Compound	Symmetry	Theory	Result
Pt6ZrY5	No. 71	DFT (r2SCAN)	DOS at E_F with SOC 0.64 per eV per atom; cohesive energy per atom with spin-orbit coupling (SOC) 5.94 eV/atom
AlCo3Si4	No. 166	DFT (r2SCAN)	average formation energy E_f for a vacancy set 1.15 eV